SrMg6Zn4 in P-6m2 | r²SCAN | energy above hull 3 meV/atom | cohesive energy 1.77 eV/atom | states at Fermi level 0.37 per eV per atom | unenhanced Sommerfeld coefficient 9.6 mJ/(mol K²) | density 3.53 g/cm³
TiNbMoCo in F-43m | r²SCAN | energy above hull 107 meV/atom | cohesive energy 5.53 eV/atom | states at Fermi level 0.42 per eV per atom | unenhanced Sommerfeld coefficient 3.96 mJ/(mol K²) | density 8.18 g/cm³
La4PdIn in C2/c | r²SCAN | energy above hull 61 meV/atom | cohesive energy 4.18 eV/atom | states at Fermi level 0.87 per eV per atom | unenhanced Sommerfeld coefficient 12.36 mJ/(mol K²) | density 6.91 g/cm³
Ba4Sr3Ca2 in C2/m | r²SCAN | energy above hull 27 meV/atom | cohesive energy 1.96 eV/atom | states at Fermi level 0.75 per eV per atom | unenhanced Sommerfeld coefficient 15.93 mJ/(mol K²) | density 2.89 g/cm³